First-principles data

* LiTe₃ (space group Im3̄m, no. 229): r2SCAN+rVV10 mass density 5.71 g/cc, formation energy with respect to competing phases 7 meV atom⁻¹, cohesive energy per atom 2.72 eV atom⁻¹, density of states at the Fermi energy 0.32 per eV per atom; vs experimental value: LiTe3 (trigonal, P-3c1): density = 5.53 g/cm³ (X-ray density)
* Sc₄SiSeS₂ (space group P2/m, no. 10): DFT-r2SCAN mass density 3.809 g/cc, average distance from each atom to its closest neighbor 2.641 Å, lattice parameter along the a axis 6.534 Å, cell parameter along the b axis 3.763 Å, lattice constant c 6.592 Å, conventional unit cell angle β 109.3 degrees
* Li₈MgNi (space group R3̄m, no. 166): DFT-r2SCAN mass density 1.19 g/cc, formation energy with respect to competing phases 10 meV atom⁻¹, cohesive energy per atom 1.92 eV atom⁻¹, density of states at the Fermi energy 0.49 per eV per atom
* Fe₅Al₄Si (space group P4/mmm, no. 123): DFT-r2SCAN mass density 5.77 g/cc